When NiCN2 (Cmcm) is calculated with r2SCAN, the total spin moment is 0.00 μB per formula unit.